Task: estimate the r²SCAN+rVV10 result for a randomly mixed alloy of MgₓZn₁₋ₓSe (x = 0.378) (F-43m).
Answer: mixing energy 13.1 meV atom⁻¹, alloy interaction parameter 0.112 eV per shared site, mass density 4.50 g cm⁻³ and V/V_Vegard − 1 0.0 %